Computed values

Crystal, Space group, Case, Method, Remark, Result
BaTiNb2O8, C2/m, -, r2SCAN, -, energy above hull 122 meV/atom; cohesive energy 6.58 eV/atom; density 4.16 g/cm³
AgInO8Se2, No. 148, -, r2SCAN, -, "electrons per atom (filled shells, Se 4p) 1.4; band centre from the valence band top (filled shells, Se 4p) -5.71 eV; electrons per atom (filled shells, O 2p) 4.8; band centre from the valence band top (filled shells, O 2p) -2.66 eV"
CrGe4, No. 123, -, r2SCAN, the magnetic order is undecided, net magnetic moment 0.45 μB/atom
CrPS4, No. 12, at T = 300 K, r²SCAN+rVV10, -, median speed (heat carriers along the worst direction) 1.6 km/s; median lifetime (heat carriers along the worst direction) 39 ps
AsOYZn, No. 129, at T = 600 K, r2SCAN, -, lattice thermal conductivity 2.7 W/(m K); isotopically pure lattice thermal conductivity 2.7 W/(m K); lattice thermal conductivity in 100 nm grains 2.2 W/(m K); lattice thermal diffusivity 1.2 mm²/s; isochoric heat capacity 2.33 MJ/(m³ K); heat capacity weighted anharmonic linewidth percent of frequency 5.3
Al3CuRu2, No. 156, -, PET-MAD-S 1.6 (machine-learned potential), -, volume 13.9 Å³/atom
Br5Cl2Cs3Mg2, No. 139, -, r²SCAN+rVV10, -, formation energy -2.02 eV/atom
CsNb5O13, No. 12, -, r2SCAN, -, shear modulus 29 GPa; Young's modulus 78 GPa
CaHfO8V2, No. 119, -, PBEsol, -, lowest optical phonon at the zone centre (negative if imaginary) 87.77 cm⁻¹; mean electronic relative permittivity 4.673; mean lattice thermal conductivity at 300 K 4.926 W/(m K); lattice thermal conductivity across the c axis at 300 K 4.649 W/(m K); lattice thermal conductivity along the c axis at 300 K 5.479 W/(m K); mean lattice thermal conductivity at 300 K with a single isotope of each element 4.934 W/(m K)
CeCsI6In2, No. 146, -, HSE06, -, theoretical band gap 2.85 eV
AgCY3, No. 62, -, r2SCAN, -, resistivity times mean free path along worst axis 46.8 ×10⁻¹⁶ Ω m²; spin polarisation of current 1 %
AgCo3Ru2, No. 123, -, PBEsol, doubtful, formation energy 0.25 eV/atom
MgO8Si2Sr3, No. 164, -, HSE06, -, electronic permittivity 2.99; refractive index 1.73; birefringence 0.041; reflectance below the gap 0.072; electronic polarisability 17.0 Å³ per formula unit
CNi6Zn2, No. 123, -, r2SCAN, -, formation energy -0.10 eV/atom
S5Sn2Tl2, No. 15, -, HSE06, -, electronic permittivity 6.94; refractive index 2.63; birefringence 0.201; reflectance below the gap 0.202; electronic polarisability 37.1 Å³ per formula unit
chalcopyrite InLiTe2, -, -, r²SCAN+rVV10, -, "band centre from the valence band top (filled shells, Te 5p) -1.62 eV"